Computed values

Formula & Symmetry & System & Theory & Relative coherence contribution to the lattice thermal conductivity at 300 K (BTE, r2SCAN, one element's mass changed) [%] & r2SCAN BTE 4ph share of heat-carrying phonon scattering at T = 300 K with mass substitution on one element [%] & Phonon mean free path at 50% cumulative lattice thermal conductivity at 300 K (BTE, r2SCAN, one element's mass changed) [nm] & κ_ph,a (300 K, r2SCAN BTE, modified mass for one atomic species) [W/m-K] & κ_L along b at 300 K (r2SCAN, phonon BTE, modified mass for one element) [W/m-K] & Lattice thermal conductivity along the c axis at 300 K (BTE, r2SCAN, one element's mass modified) [W/m-K] \\
\hline
As1 In3 Se4 Zn1 & P1, triclinic & temperature: 300, mass of: Zn, mass: 300.0 & Boltzmann equation in r2SCAN, with Zn's mass set to 300 & 1.32 & 7.7 & 175.3 & 3.30 & 3.59 & 3.82 \\
Hg2 Te3 Zn1 & Cc, monoclinic & temperature: 300, mass of: Hg, mass: 112.4 & Boltzmann equation in r2SCAN+rVV10, with Hg's mass set to 112.4 & 15.29 & 34.5 & 21.7 & 0.93 & 0.75 & 0.88 \\